| compound | space group | case | functional | frequency below which heat is carried in 100 nm grains (50%) [cm-1] | frequency below which heat is carried in 100 nm grains (90%) [cm-1] |
|---|---|---|---|---|---|
| GaSiS3 | P-31m | at 600 K | r²SCAN+rVV10 | 45 | 159 |
| La4Cu6MnS10 | P-1, #2 | at T = 300 K | r2SCAN | 38 | 114 |